crystal	space group	functional	remark	magnetic moment per formula unit [μB]
FeSbS₄	Cm	DFT (LDA)	-	0.00
magnesium lutetium cobalt oxide (MgLu₂CoO₆)	R3̄	r2SCAN+rVV10	another spin order may be lower	1.0
intermetallic Mn₂FePtNi₂	P4mm	PBEsol+SOC	another spin order may be lower	11.61
IrCoNiAl3	Amm2	DFT (r2SCAN)	another spin order may be lower	1.18
zinc antimonide (ZnSb₂)	Pbca	DFT (r2SCAN)	-	0.00
Sr2Np2O7	P21/m	r2SCAN+U	-	0.00
NbSr₂O₃N	Immm	hybrid DFT (HSE06)	-	0.00
ScNb2Mn3	P4/mmm	hybrid DFT (HSE06)	doubtful: the run may have ended in a false, metastable or unconverged electronic or spin state	3.43